Simulation summary

YAg3PdO4 (Pnma) by DFT-r2SCAN -> magnetic moment 0.00 μB/atom
Sc4In3Ga (P4/mmm) by DFT-r2SCAN -> magnetic moment 0.00 μB/atom
CuPdTeO6 (C2/c) by DFT-r2SCAN -> magnetic moment 0.00 μB/atom
Ti3NbP5 (P21/m) by r²SCAN+rVV10 -> magnetic moment 0.00 μB/atom
SrIn2P2 (P63/mmc) by r²SCAN+rVV10 -> magnetic moment 0.00 μB/atom
C32H24Cl2Cu2N4O6 (P-1) by r²SCAN+rVV10 -> magnetic moment 0.01 μB/atom
Y2ZrN2S2 (I4/mcm) by r²SCAN+rVV10 -> magnetic moment 0.00 μB/atom
Ce3EuErN5 (P21/m) by DFT-r2SCAN (remark: 4f moments left out; the magnetic order is undecided) -> magnetic moment 0.84 μB/atom
CoPd2 (Immm), ↑↑↓↓ spin order by DFT-r2SCAN -> magnetic moment 0.00 μB/atom
Ba2AcMoO6 (P21/c) by r²SCAN+U -> magnetic moment 0.10 μB/atom
LiScS2 (R-3m) by DFT-r2SCAN -> magnetic moment 0.00 μB/atom
Y4ZnGa3 (Imm2) by DFT-r2SCAN -> magnetic moment 0.12 μB/atom
La3AuZn (Cmcm) by DFT-r2SCAN -> magnetic moment 0.00 μB/atom
ScMnPt6 (Fm-3m) by DFT-r2SCAN -> magnetic moment 0.00 μB/atom
HgI7 (P-1) by r²SCAN+rVV10 -> magnetic moment 0.00 μB/atom
EuPdSi3 (I4mm) by DFT-r2SCAN -> magnetic moment 0.00 μB/atom